Simulation summary

Compound & Space group & Method & Energy width ΔE of the transparent range above the lowest plasmon resonance [eV] & Photon-energy span of the hyperbolic band [eV] & CIELAB chroma & CIE 1976 lightness (L*) & a* (CIE 1976 L*a*b*) & b* component in CIE L*a*b* color space \\
\hline
Ba4Bi3SnO12 & Im-3m & r2SCAN meta-GGA & 0.00 & 0.00 & 16 & 34 & -7 & -15 \\
Sc2SbI2 & P-3m1 & r2SCAN meta-GGA & 0.03 & 0.68 & 12 & 51 & 8 & -9 \\
MgTi4N5 & I4/m & r2SCAN meta-GGA & 0.14 & 0.00 & 41 & 62 & 32 & 26 \\
Cu7SnS8 & F-43m & r2SCAN meta-GGA & 0.00 & 0.00 & 23 & 38 & 23 & -3 \\